Calculated properties

1. rhombohedral Np3PaRb4S8 [R-3m, rhombohedral]: r²SCAN+rVV10 E_hull 13 meV/atom, cohesive energy of the solid 4.97 eV per atom, electronic DOS g(E_F) 0.29 per eV per atom, unenhanced Sommerfeld coefficient γ 10.9 mJ/(mol K²), density 5.69 g/cm^3, spin-orbit-corrected formation energy per atom -1.808 eV per atom
2. hexagonal Pd5Ba [P6/mmm, hexagonal]: DFT (PBEsol) wavenumber of the lowest-lying optical phonon at the Brillouin zone centre (negative if imaginary) 58.92 cm^-1, α_V/3 (300 K) 11.09 ppm/°C, heat-capacity-weighted average of the mode Grüneisen parameters at room temperature 1.829, heat capacity at constant pressure (300 K) 150.96 J/(mol K), S(298.15 K) 247.44 J/(mol K)
3. tetragonal InAu2 [I4/mmm, tetragonal]: DFT (r2SCAN) E_hull 11 meV/atom, cohesive energy of the solid 3.26 eV per atom, electronic DOS g(E_F) 0.30 per eV per atom, unenhanced Sommerfeld coefficient γ 2.13 mJ/(mol K²), density 14.5 g/cm^3, spin-orbit-corrected formation energy per atom -0.174 eV per atom
4. Bi2HgIrO8 [Cmmm]: DFT (r2SCAN) E_hull 87 meV/atom, cohesive energy of the solid 3.69 eV per atom, electronic DOS g(E_F) 0.18 per eV per atom, unenhanced Sommerfeld coefficient γ 5.0 mJ/(mol K²), density 9.45 g/cm^3, spin-orbit-corrected formation energy per atom -0.714 eV per atom